Computed values

| Crystal | Symmetry | Method | Result |
|---|---|---|---|
| InGaP₂ | No. 156 | PBEsol | entropy at 298.15 K 119.08 J/(mol K) |
| Li₄Zn₄AsP₃ | No. 215 | PBEsol | mean linear thermal expansion coefficient at 300 K 15.21 10⁻⁶/K; mean Grüneisen parameter at 300 K 1.334; heat capacity at constant pressure at 300 K 267.7 J/(mol K); entropy at 298.15 K 309.6 J/(mol K); birefringence (extraordinary less ordinary index) 0.000 |